Calculations on AlInCu2Au2 [#187] with GGA-PBE yield a unit cell volume of 97.24 Å³, a number of formula units Z of 1 and a volume per atom of 16.21 Å³.
Calculations on PtNa2I4Br2 [#2] with rVV10 yield a unit cell volume of 294.6 Å³ and a number of atoms in the cell of 9.
Calculations on TiTa4Nb3 [Pmmm] with r2SCAN meta-GGA yield a unit cell volume (8 atoms) of 143.2 Å³.
Calculations on NbTiSi4 [#139] with AM05 yield a unit cell volume of 193.4 Å³ and a number of formula units Z of 2.
With PBE+D3(BJ), we obtain for HfZrNbS6 [Cm] a unit cell volume (18 atoms) of 366.0 Å³.
Calculations on InAlPd2Ta2 [#115] with DFT-LDA yield a unit cell volume of 109.3 Å³ and a number of atoms in the cell of 6.
With r2SCAN meta-GGA, we obtain for Bi2STeH2 [P-3m1] a unit cell volume (Z = 1) of 115.3 Å³.
Calculations on 3R-molybdenum diselenide with PBE+D3(BJ) yield a unit cell volume (hexagonal axes) of 176.7 Å³ and a number of atoms in the cell of 9.
Calculations on Cu2Pd2Li [#166] with r2SCAN meta-GGA yield a unit cell volume (hexagonal axes, 30 atoms) of 384.0 Å³.
With r2SCAN meta-GGA, we obtain for Ir3Ta [#194] a unit cell volume (8 atoms) of 118.5 Å³.
Calculations on Y3ScSb4 [P2/c] with r²SCAN+rVV10 yield a unit cell volume (Z = 2) of 455.5 Å³ and a volume per atom of 28.47 Å³.
Calculations on CdAu2Pt2Ge [#187] with GGA-PBE yield a unit cell volume (6 atoms) of 104.3 Å³.